rhombohedral Zn₁₆MgSc₂ (#160)
functional: r2SCAN
g(E_F): 0.25 per eV per atom

tetragonal IrBa₂O₄ (#142)
functional: r2SCAN
g(E_F): 0.33 per eV per atom